First-principles data

GGA-PBEsol predicts that Ni3Ag3Bi2 (space group Pm) has a cell volume (Z = 1) of 135.7 Å³.
HSE06+D3 predicts that ZrP2O6H2 (space group P-3m1, no. 164) has a cell volume (Z = 1) of 141.6 Å³.
GGA-PBEsol gives Ga7AlN8 (space group P-4m2) a cell volume (16 atoms) of 180.2 Å³ and a volume per atom of 11.26 Å³.
MACE-MPA-0+D3(BJ) (machine-learned potential) predicts that BaTa2O6 (barium metatantalate) (space group P-31m, no. 162) has a cell volume (9 atoms) of 141.6 Å³ and a volume per atom of 15.73 Å³.
PET-OMat-S (machine-learned potential) gives AuAg2Pd3 intermetallic (space group Amm2, no. 38) a cell volume of 198.1 Å³ and a number of formula units Z of 2.
DFT-LDA predicts that Y2O2Se (space group I4/mmm) has a cell volume of 167.5 Å³ and a number of atoms in the cell of 10.
r2SCAN+U gives CsLiNpBr5 (cesium lithium neptunium bromide) (space group C2/c, no. 15) a cell volume of 1259 Å³ and a number of atoms in the cell of 32.
r2SCAN meta-GGA predicts that Bi4V2O11 (bismuth vanadium oxide) (space group Cm, no. 8) has a cell volume (34 atoms) of 484.2 Å³.
r2SCAN+rVV10 predicts that LiBaBiTe (lithium barium bismuth telluride) (space group Imm2, no. 44) has a cell volume of 508.5 Å³ and a number of formula units Z of 4.
r2SCAN+rVV10 gives C16H14N2O6S2 (space group P21/c, no. 14) a cell volume of 803.2 Å³ and a number of atoms in the cell of 80.
DFT-LDA gives Sc2O3 (scandium(III) oxide) (space group P63/mmc, no. 194) a cell volume of 117.3 Å³, a number of formula units Z of 2 and a volume per atom of 11.73 Å³.
r2SCAN meta-GGA predicts that HfS2 (hafnium disulphide) (space group Pca21, no. 29) has a cell volume of 235.6 Å³ and a number of atoms in the cell of 12.
r2SCAN+D3(BJ) predicts that C16H8Br2As2O2 (space group P21/c, no. 14) (remark: doubtful: the cells may differ in a second way, such as a distortion that only some of them made, so their differences needn't come from the stated change) has a cell volume (Z = 2) of 720.6 Å³.
r2SCAN meta-GGA predicts that Zr2CBr2 MXene has a cell volume (Z = 1) of 104.1 Å³.
r2SCAN meta-GGA gives Zr3Fe5Co3Al intermetallic (space group R3m, no. 160) a cell volume (hexagonal axes) of 504.7 Å³, a number of formula units Z of 3 and a volume per atom of 14.02 Å³.
r2SCAN-L predicts that InAs (space group P63/mmc) has a cell volume of 94.35 Å³, a number of atoms in the cell of 4 and a volume per atom of 23.59 Å³.
r2SCAN meta-GGA predicts that CsCl-type RuGa has a cell volume of 26.97 Å³ and a number of atoms in the cell of 2.
r2SCAN meta-GGA predicts that PbTc2O3F6 (space group P-3m1, no. 164) has a cell volume of 205.6 Å³ and a number of formula units Z of 1.
r2SCAN meta-GGA gives La6Mg3N (lanthanum magnesium nitride) (space group R-3m, no. 166) a cell volume (hexagonal axes) of 1816 Å³ and a number of atoms in the cell of 60.
GGA-PBE predicts that GdPt2Sn intermetallic (space group P63/mmc, no. 194) has a cell volume (Z = 2) of 167.3 Å³.
r2SCAN+rVV10 gives CsAgAsSe3 (space group C2/m) a cell volume (24 atoms) of 726.2 Å³.
r2SCAN meta-GGA gives half-Heusler copper manganese antimonide a cell volume of 225.5 Å³ and a number of atoms in the cell of 12.
HSE06 hybrid DFT predicts that Ca7MnV8O16 (calcium manganese vanadium oxide) (space group C2, no. 5) has a cell volume (Z = 2) of 729.6 Å³.
PET-OMAD-S (machine-learned potential) predicts that CaRh2B2 (calcium rhodium boride) (space group Fddd, no. 70) has a cell volume of 564.7 Å³, a number of atoms in the cell of 40 and a volume per atom of 14.12 Å³.
HSE06 hybrid DFT predicts that Si4GeC3 (space group P-43m) has a cell volume (Z = 1) of 100.8 Å³.
HSE06 hybrid DFT predicts that Ar2YInF6 (space group Fm-3m, no. 225) has a cell volume of 643.6 Å³ and a number of atoms in the cell of 40.
GGA-PBEsol gives NbMoSi4C6 (space group P3m1, no. 156) a cell volume (12 atoms) of 135.8 Å³ and a volume per atom of 11.32 Å³.
r2SCAN meta-GGA predicts that Na3Sm2(BO3)3 (space group Ama2, no. 40) has a cell volume (Z = 4) of 785.4 Å³.
r2SCAN meta-GGA predicts that Pt2PdZn4 intermetallic (space group I4/mmm, no. 139) has a cell volume (Z = 2) of 216.1 Å³.
PET-OMat-S (machine-learned potential) gives Co2ZnGe (cobalt zinc germanide) (space group P4/mmm, no. 123) a cell volume (4 atoms) of 47.84 Å³ and a volume per atom of 11.96 Å³.
r2SCAN+rVV10 predicts that FeP3N6 (space group C2, no. 5) has a cell volume (40 atoms) of 446.0 Å³.
PET-OMAD-S (machine-learned potential) predicts that SiC (carborundum) (space group Imm2, no. 44) has a cell volume (Z = 6) of 127.5 Å³ and a volume per atom of 10.62 Å³.